DFT results

With r2SCAN+D3, we obtain for Nb₂CCl₂ (R3̄m) a magnetic moment of 0.0 μB/atom.
With r2SCAN, we obtain for SrPtGa (Pnma) a magnetic moment of 0.0 μB/atom.
With r2SCAN+rVV10, we obtain for TlCl2 (P4/nbm) a magnetic moment of 0.0 μB/atom.
With r2SCAN, we obtain for BaCaSn (P4/nmm) a magnetic moment of 0.0 μB/atom.
With r2SCAN+rVV10, we obtain for PbBrCl₃ (P1̄) a magnetic moment of 0.0 μB/atom.
With r2SCAN, we obtain for NdPd₂Ag₅ (I4/mmm) (remark: 4f moments left out) a magnetic moment of 0.0 μB/atom.
With HSEsol, we obtain for thallium gallium diselenide (TlGaSe₂) (I4/mcm) a magnetic moment of 0.0 μB/atom.
Calculations on Be4ReN5 (Cc) with r2SCAN yield a magnetic moment of 0.0 μB/atom.
With r2SCAN+rVV10, we obtain for LaMgAsI₂ (P3m1) a magnetic moment of 0.0 μB/atom.
With r2SCAN+rVV10, we obtain for TlTe₂ (P4/mmm) a magnetic moment of 0.0 μB/atom.
With r2SCAN+rVV10, we obtain for Hg₂AuSbF₆ (R3) a magnetic moment of 0.0 μB/atom.
With PBEsol, we obtain for Tl₅Se₃ (R3̄m) a magnetic moment of 0.0 μB/atom.